DFT results

scandium indium aluminum nitride Sc2InAl2N5 in #160 by GGA-PBEsol -> volume of the conventional unit cell (hexagonal axes) 309.2 Å³, number of atoms in the cell 30
Fe-Co-Pd-Au compound FeCoPdAu in #47 by GGA-PBEsol -> cell volume (4 atoms) 54.04 Å³
V-Ni-Pd compound V4Ni2Pd in #65 by r²SCAN+rVV10 -> unit cell volume 176.4 Å³, number of formula units Z 2, volume per atom 12.60 Å³
half-Heusler LiGaSn in F-43m by r²SCAN -> volume of the unit cell 253.2 Å³, number of formula units Z 4
Li2HgSiSe4 in I-42m by PBEsol+D3(BJ) -> unit cell volume (16 atoms) 363.5 Å³
Cs2Rb4SbP in #166 by r²SCAN+rVV10 -> unit-cell volume (hexagonal axes, 24 atoms) 945.4 Å³, volume per atom 39.39 Å³
Nb-Al-Mo compound Nb3Al2Mo3 in #71 by r²SCAN+rVV10 -> cell volume 260.0 Å³, number of atoms in the cell 16, volume per atom 16.25 Å³
GaAl2As3 in Imm2 by GGA-PBEsol -> cell volume V (12 atoms) 275.9 Å³
calcium tin selenide CaSn2Se3 in #71 by GGA-PBEsol -> cell volume V (12 atoms) 315.6 Å³, volume per atom 26.30 Å³
scheelite-type RbReO4 by AM05 -> cell volume V 477.6 Å³, number of formula units Z 4
HfNb2TiO8 in Imm2 by r²SCAN+rVV10 -> volume of the conventional unit cell 278.8 Å³, number of atoms in the cell 24, volume per atom 11.62 Å³
scandium iridium iron boride ScIrFeB2 in #119 by r²SCAN+rVV10 -> volume of the unit cell (Z = 2) 113.9 Å³